Compound & Space group & Case & Functional & Result \\
\hline
hexagonal Ru(0001) with a cubic SrMg(110) overlayer, coincidence cell 3 & - & - & r2SCAN+rVV10 & interface separation energy 2.64 J m-2; shortest film–substrate distance 2.67 Å; contact potential Vc -2.15 eV \\
NpLi8Te6 & R-3, no. 148 & - & r2SCAN+rVV10 & volume 25 Å³/atom \\
GaAlP2O8 & C2, no. 5 & - & r2SCAN+D3(BJ)-ATM & relative permittivity εr (electronic contribution, averaged over directions) 2.350; long-wavelength index of refraction (isotropic average) 1.533 \\
Ga4Co4Ba3 & I-42m, no. 121 & - & r²SCAN & resistivity–mean free path product along the worst axis 67.2 ×10⁻¹⁶ Ω m² \\
C14H14N2O3 & P-1, no. 2 & - & HSE & calculated Eg^dir 3.25 eV; calculated fundamental gap including spin–orbit effects 3.21 eV \\
BiGa2O6As & C2/c, no. 15 & - & r2SCAN shifted to the HSE06 gap & index of refraction along b at a wavelength of 589 nm 2.02; refractive index at 589 nm in a direction 11° from the a axis 2.06; refractive index at 589 nm at 25° to the c axis 2.16 \\
Ba2NiReO6 & Fm-3m & - & r2SCAN+U & reflectivity at 450 nm 20 %; reflectivity at 550 nm 18 %; reflectivity at 633 nm 16 %; reflectivity at 650 nm 15 % \\
gamma-AlTi & - & -2% [001] uniaxial strain & r²SCAN & lowest optical phonon frequency at Γ (imaginary shown as negative) 288.0 cm^-1 \\